Calculated properties

Within r2SCAN, AlNiCo7Ta3 in P3m1 is found to have an energy of formation of -0.2 eV per atom.